DFT results

crystal & symmetry & theory & result \\
\hline
SnZrSr2Si2O10 & Pna21 & HSE06 & calculated smallest direct gap 5.58 eV; calculated density 4.22 g/cm3; energy above the convex hull of competing phases 53 meV per atom \\
C10H22I2N10NiS2 & P-1 & HSE06 & calculated smallest direct gap 4.96 eV; calculated band gap with SOC 4.92 eV \\
TaGaN2 & P63/mmc & HSE06 & calculated smallest direct gap 1.48 eV; calculated density 11.70 g/cm3 \\
CuUCl6 & Cm & HSE06 & calculated smallest direct gap 2.55 eV \\